Calculated properties

With HSE06, we obtain for a (011) slab of weberite-type Ag₂NiGaF₇ (F-terminated, with 2 F, Ni₂Ga (out of AgNi₂Ga) and 2 F beneath, from the bulk band edges) a surface electron affinity (EA) of 4.1 eV.

With r²SCAN, we obtain for Sr3MoN4 (C2/c) an elastic modulus c11 of 121 GPa, an elastic modulus c12 of 51.8 GPa, an elastic modulus c13 of 44.3 GPa, an elastic modulus c22 of 131 GPa, an elastic modulus c23 of 44.5 GPa and an elastic modulus c33 of 134 GPa.

With r²SCAN shifted to the HSE06 gap, we obtain for CaMg₅S₆ (#12) a refractive index in the long-wavelength limit of 2.23, an electronic contribution to the dielectric constant of 4.96, an optical constant n at 589 nm of 2.30, a long-wavelength birefringence of 0.001, a refractive-index anisotropy at 589 nm of 0.002 and an Abbe's number of 24.

Calculations on KPdInCl₆ (#149) with r²SCAN+rVV10 yield an E above hull of 35 meV/atom, an energy of cohesion of 3.15 eV atom⁻¹ and a density of 3.16 g/cm^3.

With r²SCAN, we obtain for NiPt₆Sb (#69) a nearest-neighbour Pt–Pt distance of 2.75 angstrom, a minimum Ni–Pt interatomic distance of 2.76 angstrom and a minimum Pt–Sb interatomic distance of 2.76 angstrom.

With r²SCAN+SOC, we obtain for C₆H₆Se₆ (#14) a calculated E_gap of 2.2 eV.

Calculations on a (112̄0) slab of LiSnBr₃ (#161) (7.2 Å film) with HISS yield a calculated direct gap Eg,dir of 4.078 eV.

Calculations on Hf₆TaSn (#200) with r²SCAN yield a total DOS at the Fermi energy calculated with SOC of 1.20 per eV per atom.